Computed values

W2IrB2 in Immm by r2SCAN -> total magnetic moment per atom 0.00 Bohr magnetons per atom
Ca2ScIO6 in R3 by PBEsol -> effective mass of electrons 0.99 m_0
BaHf(BO3)2 in R-3c, Hf on Ba's site by r²SCAN with HSE06 band edges -> double donor level (2+/+) above E_v 4.10 eV, double donor level (2+/+) below E_c 2.50 eV, donor level (+/0) above E_v 4.66 eV, donor level (+/0) below E_c 1.93 eV, acceptor level (0/−) above E_v 5.21 eV, acceptor level (0/−) below E_c 1.39 eV
La3Cu3Bi4 in I-43d by r²SCAN+rVV10 -> La-projected ⟨ω_ph⟩ 103 cm^-1, Cu-projected ⟨ω_ph⟩ 129 cm^-1, Bi-projected ⟨ω_ph⟩ 87 cm^-1
BaPr2ZnO5 in I4/mcm by r2SCAN -> volume per atom 15.0 Å^3/atom
WRuIr2 in Ama2 by r2SCAN -> nearest-neighbour Ir–Ir distance 2.69 Å, nearest-neighbour Ru–Ru distance 2.69 Å, W–Ru nearest-neighbor distance 2.69 Å
Ca3Zn7Ga4 in C2/m by r2SCAN -> DOS at E_F 0.31 per eV per atom
Ge, substitutional As impurity complexed with a substitutional P impurity (As_{Ge}–P_{Ge}) by r2SCAN -> lowest energy found at a separation of 4.01 Å relative to the nearest-neighbor pair (charge state +2) -0.36 eV, lowest energy found at a separation of 4.71 Å relative to the nearest-neighbor pair (charge state +2) -0.41 eV, lowest energy found at a separation of 5.68 Å relative to the nearest-neighbor pair (charge state +2) -0.43 eV
ordered Mg0.25Hg0.75S0.5Te0.5 in Pm by mBJ -> theoretical E_g (direct) 0.514 eV
Fe6CoNi2Pd3 in C2/m by LDA -> total magnetic moment per atom 1.62 Bohr magnetons per atom
CrWO4 in Pc by r²SCAN+U -> Curie temperature 86 K, T_MF 172 K, Curie–Weiss θ 97 K, spin-wave bandwidth 134 meV, spin stiffness D 30 meV Å², exchange constant A 0.75 pJ/m
Zn7Ga in I4/mmm by r2SCAN -> CIE L* 95, redness (a*) 4, b* 7, C* (CIELAB color) 8